Calculated properties

| crystal | symmetry | case | theory | remark | result |
|---|---|---|---|---|---|
| intermetallic Ti3Ru4Al | I4/mmm | (100) surface plane, 6.4 Å slab | DFT-r2SCAN | - | surface energy 2.80 J m-2 |
| intermetallic ZrTi2Ru | Immm | - | DFT-r2SCAN | - | small-sphere absorption in water over the 400–700 nm range 12 μm²/μm³; small-sphere absorption in water over the 700–1350 nm range 3.8 μm²/μm³ |
| tantala | C2/m | - | DFT-r2SCAN | - | electron effective mass at 2° from the c axis 0.29 m_e; electron effective mass along b 0.40 m_e; mn* at 2° to the bc-plane normal 3.9 m_e |
| CdI2-type hafnium disulfide | - | hafnium 4f7/2 core state | DFT-HSE06 | - | binding energy EB (E_VBM = 0) 15.15 eV |
| orthorhombic NaClO4 | Cmcm | holes | HSE06 with spin–orbit coupling | The holes are so heavy that they may hop rather than move in bands, which the calculation assumes | absolute Seebeck coefficient S(T = 600 K) at doping level N = 1e+18 cm⁻³ 867 uV/K; absolute Seebeck coefficient S(T = 600 K) at doping level N = 1e+19 cm⁻³ 669 uV/K; absolute Seebeck coefficient S(T = 600 K) at doping level N = 1e+20 cm⁻³ 470 uV/K; absolute Seebeck coefficient S(T = 600 K) at doping level N = 1e+21 cm⁻³ 273 uV/K |
| Am2Ta2O7 (americium tantalum oxide) | Fd-3m | - | DFT-r2SCAN | - | americium 6d density of states at the Fermi energy per eV per americium atom 0.10; americium 5f density of states at the Fermi energy per eV per americium atom 1.17; tantalum 5d density of states at the Fermi energy per eV per tantalum atom 1.42; oxygen 2p density of states at the Fermi energy per eV per oxygen atom 0.095 |
| melt-quenched amorphous Ti7B3 | - | - | DFT-r2SCAN | a learned potential made the glass | density (d) 4.477 g cm⁻³; CN_avg 11.583; average bond distance 2.659 Å; formation energy -0.277 eV atom⁻¹ |
| intermetallic La6PdAg | I4/mmm | - | DFT-r2SCAN | metallic, and in good metals electrons carry most of the heat | bulk/shear modulus ratio 2.23; longitudinal wave speed cL 2.87 km s⁻¹; transverse acoustic velocity 1.52 km s⁻¹; average sound velocity 1.70 km s⁻¹; Debye temperature 159 K; amorphous limit of the lattice thermal conductivity 0.33 W m⁻¹ K⁻¹ |
| Y2Co2SiC | Immm | - | DFT-r2SCAN | - | plasma frequency 1.46 eV; √⟨v_F²⟩ 2.80 ×10⁵ m/s; ρ0 × λ 70.7 ×10⁻¹⁶ Ω m²; minimum plasma frequency 1.06 eV; largest principal plasma frequency 1.95 eV; ρ × λ (best axis) 48.8 ×10⁻¹⁶ Ω m² |
| strontium zinc oxysulfide | Pca2_1 | - | r2SCAN shifted to the HSE06 gap | - | n(0) 2.01; high-frequency dielectric constant 4.05; n(589 nm) 2.08; long-wavelength refractive-index anisotropy 0.048; birefringence at a wavelength of 589 nm 0.055; constringence 21 |
| Ti3ZnC2 MAX phase | - | neutral vacancy on the C sublattice (V_C), 48-atom host supercell, chemical potentials taken from the elemental phases | r2SCAN+D3(BJ)-ATM | - | defect formation energy 2.75 eV |
| intermetallic V3WMn2 | P4/mmm | - | DFT-r2SCAN | - | calculated band-gap energy 0.00 eV |
| FeP3 (iron phosphide) | Im-3 | - | DFT-r2SCAN | - | magnetic moment on the iron atom 0.91 μ_B |
| KPtIO6 | P312 | - | DFT-r2SCAN | - | E_hull 0.0 meV per atom; cohesion energy 3.54 eV atom⁻¹; theoretical density 5.42 g cm⁻³; formation energy per atom including spin-orbit coupling -0.782 eV atom⁻¹ |
| CaMg3O4 (calcium magnesium oxide) | Pmmm | at T = 300 K | DFT-r2SCAN | - | median mean free path of heat-carrying phonons 32 nm; thermal-conductivity-weighted median phonon group velocity 5.3 km s⁻¹; median lifetime of the phonons responsible for heat conduction 4.9 ps |
| double-layer TiSiTe | - | - | r2SCAN+rVV10 | - | normal stiffness 46.4 GPa/nm; shear stiffness 29.2 GPa/nm; vertical separation Δz from the lower layer's top atom to the upper layer's bottom atom 3.08 Å |